Formula  Space group  System  Theory  Frequency at which the normalised accumulated lattice thermal conductivity reaches 50% [cm-1]  Frequency at which the normalised accumulated lattice thermal conductivity reaches 90% [cm-1]
tetragonal Cu2ZnGeTe4  I-4, tetragonal  at 300 K  r²SCAN+rVV10  33  74
C40 NbGe2  -  at 300 K  r2SCAN  85  180
Zn3TeS2  Cc  at 300 K  r2SCAN  43  64
half-Heusler LiZnSb  -  at 300 K  r2SCAN  54  86